BaNa₂S₂ (space group I4/mmm) / PBEsol / formation energy: -1.4 eV/atom